Computed values

| compound | space group | theory | result |
|---|---|---|---|
| NbC/H-terminated diamond(111) | - | r2SCAN meta-GGA | interfacial energy 0.39 J m⁻² |
| triclinic Ca₅Y₃Mn₃Ti₅O₂₄ | P1 | r2SCAN+U | valence band edge splitting ΔEv between spin channels 1.91 eV; CBM offset between the two spin channels 0.48 eV |